Calculated properties

GaAlP2 (space group I-42d) was studied in DFT-LDA, where its unit-cell volume equals 320.3 Å³, its number of formula units Z equals 4 and its volume per atom equals 20.02 Å³. Within r²SCAN+rVV10, SrHg3 (space group P4/mbm) is found to have a unit cell volume of 215.4 Å³, a number of formula units Z of 2 and a volume per atom of 26.92 Å³. GdTiSbO6 (space group P312) was studied in r²SCAN+U, where its unit-cell volume (9 atoms) equals 115.2 Å³. Within HSEsol, Ba2Cu3VS6 (space group C2/c) is found to have a conventional cell volume (Z = 4) of 1014 Å³.